Calculated properties

We ran r2SCAN+rVV10 on molybdomenite (lead(II) selenite) (PbSeO3) and found that its heat capacity at constant volume (50 K) is 36.5 J/(mol K), its heat capacity at constant volume (100 K) is 62.0 J/(mol K), its heat capacity at constant volume (200 K) is 87.0 J/(mol K), its heat capacity at constant volume (298 K) is 101.0 J/(mol K), its heat capacity at constant volume (600 K) is 117.0 J/(mol K) and its heat capacity at constant volume (1000 K) is 121.5 J/(mol K).
We ran r2SCAN meta-GGA on TiWFe₄ (F4̄3m, cubic) and found that its E_above_hull is 133 meV/atom, its E_coh is 5.19 eV/atom, its Fermi-level density of states is 1.12 per eV per atom, its unrenormalised electronic heat capacity coefficient is 15.84 mJ/(mol K²), its calculated density is 9.74 g/cm³ and its DFT+SOC formation energy is 0.027 eV/atom.
When CH₃KO₄S (P2₁/c, monoclinic) is calculated with r2SCAN+rVV10, the S_vib at 50 K is 20 J/(mol K), the S_vib at 100 K is 59 J/(mol K), the S_vib at 200 K is 121 J/(mol K), the S_vib at 298 K is 169 J/(mol K), the S_vib at 600 K is 277 J/(mol K) and the S_vib at 1000 K is 377 J/(mol K).
We ran r2SCAN meta-GGA on Sr₃CaZn (C2/m, monoclinic) and found that its E_above_hull is 48 meV/atom, its E_coh is 1.84 eV/atom, its Fermi-level density of states is 0.80 per eV per atom, its unrenormalised electronic heat capacity coefficient is 9.35 mJ/(mol K²) and its calculated density is 2.68 g/cm³.
We ran PBEsol+DMFT on Ti₄Ni₂P₃(010) (Amm2, orthorhombic) (10.7 Å slab) and found that its γ_el is 18.351 mJ/(mol K²).
We ran r2SCAN meta-GGA on Mg₂NiIn₂ (Ibam, orthorhombic) and found that its E_above_hull is 53 meV/atom, its E_coh is 2.71 eV/atom, its Fermi-level density of states is 0.49 per eV per atom, its unrenormalised electronic heat capacity coefficient is 5.75 mJ/(mol K²) and its calculated density is 5.52 g/cm³.
When AgAlSiTe4 (I-4) is calculated with r2SCAN+rVV10, the heat capacity at constant volume (50 K) is 75.6 J/(mol K), the heat capacity at constant volume (100 K) is 118.3 J/(mol K), the heat capacity at constant volume (200 K) is 151.9 J/(mol K), the heat capacity at constant volume (298 K) is 163.1 J/(mol K), the heat capacity at constant volume (600 K) is 171.5 J/(mol K) and the heat capacity at constant volume (1000 K) is 173.6 J/(mol K).
We ran r2SCAN meta-GGA on Sm₂Zn(SO₄)₂(TeO₃)₂ (P1̄, triclinic) and found that its heat capacity at constant volume (50 K) is 80 J/(mol K), its heat capacity at constant volume (100 K) is 185 J/(mol K), its heat capacity at constant volume (200 K) is 302 J/(mol K), its heat capacity at constant volume (298 K) is 372 J/(mol K), its heat capacity at constant volume (600 K) is 466 J/(mol K) and its heat capacity at constant volume (1000 K) is 500 J/(mol K).
We ran PBEsol+DMFT on Fe₂NiRhGe₈ (Immm, orthorhombic) and found that its γ_el is 37.28 mJ/(mol K²).
When AgPd₆Se₈ (R3̄, rhombohedral) is calculated with r2SCAN meta-GGA, the E_above_hull is 106 meV/atom, the E_coh is 3.42 eV/atom, the Fermi-level density of states is 0.51 per eV per atom, the unrenormalised electronic heat capacity coefficient is 17.8 mJ/(mol K²) and the calculated density is 7.29 g/cm³.
When MnFeNiAl (F4̄3m, cubic) is calculated with r2SCAN meta-GGA, the E_above_hull is 86 meV/atom, the E_coh is 4.30 eV/atom, the Fermi-level density of states is 0.47 per eV per atom, the unrenormalised electronic heat capacity coefficient is 4.40 mJ/(mol K²) and the calculated density is 6.92 g/cm³.
When Cu2NiSn (P4/mmm) (-4.5% uniaxial strain along [110]) is calculated with PBEsol+DMFT, the γ_el is 4.096 mJ/(mol K²).
When TiRhPtZn (I4̄m2, tetragonal) is calculated with r2SCAN meta-GGA, the E_above_hull is 0.0 meV/atom, the E_coh is 5.20 eV/atom, the Fermi-level density of states is 0.32 per eV per atom, the unrenormalised electronic heat capacity coefficient is 3.00 mJ/(mol K²), the calculated density is 11.96 g/cm³ and the DFT+SOC formation energy is -0.873 eV/atom.
When amorphous As₃₉S₄₀Se₂₁ is calculated with r2SCAN+rVV10 (remark: a learned potential made the glass), the lattice vibrational entropy at room temperature is 4.41 k_B per atom and the ZPE is 33.5 meV/atom.
We ran r2SCAN meta-GGA on Ba₄LaPt₃O₁₂ (C2/m, monoclinic) and found that its E_above_hull is 6 meV/atom, its E_coh is 5.23 eV/atom, its Fermi-level density of states is 0.41 per eV per atom, its unrenormalised electronic heat capacity coefficient is 19.6 mJ/(mol K²), its calculated density is 7.74 g/cm³ and its DFT+SOC formation energy is -2.094 eV/atom.
We ran r2SCAN meta-GGA on CrRhPd₆ (P4/mmm, tetragonal) and found that its E_above_hull is 53 meV/atom, its E_coh is 4.22 eV/atom, its Fermi-level density of states is 1.07 per eV per atom, its unrenormalised electronic heat capacity coefficient is 20.16 mJ/(mol K²) and its calculated density is 11.16 g/cm³.
When La2NiGe2 (C2/m) is calculated with r2SCAN meta-GGA, the E_above_hull is 54 meV/atom, the E_coh is 4.85 eV/atom, the Fermi-level density of states is 0.69 per eV per atom, the unrenormalised electronic heat capacity coefficient is 8.10 mJ/(mol K²) and the calculated density is 6.97 g/cm³.
When NbPt9Al2 (P4/mmm) is calculated with r2SCAN meta-GGA, the E_above_hull is 0.0 meV/atom, the E_coh is 6.13 eV/atom, the Fermi-level density of states is 0.40 per eV per atom, the unrenormalised electronic heat capacity coefficient is 11.3 mJ/(mol K²), the calculated density is 17.48 g/cm³ and the DFT+SOC formation energy is -0.713 eV/atom.
We ran r2SCAN meta-GGA on LaCo₁₂B₆ (R3̄m, rhombohedral) and found that its E_above_hull is 0.0 meV/atom, its E_coh is 5.39 eV/atom, its Fermi-level density of states is 0.53 per eV per atom, its unrenormalised electronic heat capacity coefficient is 23.9 mJ/(mol K²) and its calculated density is 7.97 g/cm³.
When CuSn with 3 of 10 Cu atoms replaced by Pt and 2 of 10 Sn atoms by Bi is calculated with r2SCAN meta-GGA, the relative volume of formation is -6.29 %, the ΔH_f is -0.207 eV/atom and the energy above the convex hull of competing phases is 0.038 eV/atom.
We ran r2SCAN meta-GGA on Ni₁₄GeAs (P4/mmm, tetragonal) and found that its E_above_hull is 45 meV/atom, its E_coh is 4.56 eV/atom, its Fermi-level density of states is 1.00 per eV per atom, its unrenormalised electronic heat capacity coefficient is 37.8 mJ/(mol K²) and its calculated density is 9.26 g/cm³.
We ran r2SCAN meta-GGA on Ca2MoNi3P4 (P-4m2) and found that its E_above_hull is 69 meV/atom, its E_coh is 4.58 eV/atom, its Fermi-level density of states is 0.29 per eV per atom, its unrenormalised electronic heat capacity coefficient is 6.7 mJ/(mol K²) and its calculated density is 5.26 g/cm³.
When ScMgPd2 (P4/mmm) is calculated with r2SCAN meta-GGA, the E_above_hull is 0.0 meV/atom, the E_coh is 4.32 eV/atom, the Fermi-level density of states is 0.43 per eV per atom, the unrenormalised electronic heat capacity coefficient is 4.04 mJ/(mol K²) and the calculated density is 6.94 g/cm³.
When Co₅Pt₄Ni (P3m1, trigonal) is calculated with PBEsol+DMFT, the γ_el is 226.5 mJ/(mol K²).
We ran r2SCAN meta-GGA on YPd₂Au₃ (Imm2, orthorhombic) and found that its E_above_hull is 0.0 meV/atom, its E_coh is 4.39 eV/atom, its Fermi-level density of states is 0.21 per eV per atom, its unrenormalised electronic heat capacity coefficient is 3.00 mJ/(mol K²), its calculated density is 13.42 g/cm³ and its DFT+SOC formation energy is -0.634 eV/atom.
When CaPdGe₃ (P2/m, monoclinic) is calculated with r2SCAN meta-GGA, the E_above_hull is 54 meV/atom, the E_coh is 4.05 eV/atom, the Fermi-level density of states is 0.27 per eV per atom, the unrenormalised electronic heat capacity coefficient is 3.25 mJ/(mol K²) and the calculated density is 6.01 g/cm³.
We ran r2SCAN meta-GGA on Sc₂Ni₃Si (P6₃/mmc, hexagonal) and found that its E_above_hull is 0.0 meV/atom, its E_coh is 5.18 eV/atom, its Fermi-level density of states is 0.45 per eV per atom, its unrenormalised electronic heat capacity coefficient is 6.42 mJ/(mol K²) and its calculated density is 5.98 g/cm³.
We ran r2SCAN meta-GGA on Ca3AlN3 (Cmce) and found that its heat capacity at constant volume (50 K) is 16.8 J/(mol K), its heat capacity at constant volume (100 K) is 55.3 J/(mol K), its heat capacity at constant volume (200 K) is 111.3 J/(mol K), its heat capacity at constant volume (298 K) is 137.9 J/(mol K), its heat capacity at constant volume (600 K) is 163.8 J/(mol K) and its heat capacity at constant volume (1000 K) is 170.8 J/(mol K).
When K3Ca2UTe6 (C2/m) is calculated with r2SCAN+rVV10, the S_vib at 50 K is 91 J/(mol K), the S_vib at 100 K is 229 J/(mol K), the S_vib at 200 K is 414 J/(mol K), the S_vib at 298 K is 529 J/(mol K), the S_vib at 600 K is 736 J/(mol K) and the S_vib at 1000 K is 887 J/(mol K).
When NbRh7 (Fm-3m) is calculated with PBEsol+DMFT, the γ_el is 21.896 mJ/(mol K²).
When HfRh₆Ga₅ (Cmmm, orthorhombic) is calculated with r2SCAN meta-GGA, the E_above_hull is 6 meV/atom, the E_coh is 5.24 eV/atom, the Fermi-level density of states is 0.27 per eV per atom, the unrenormalised electronic heat capacity coefficient is 7.6 mJ/(mol K²), the calculated density is 11.21 g/cm³ and the DFT+SOC formation energy is -0.804 eV/atom.
We ran PBEsol+DMFT on MgTi₂CSn (P4/mmm, tetragonal) and found that its γ_el is 11.340 mJ/(mol K²).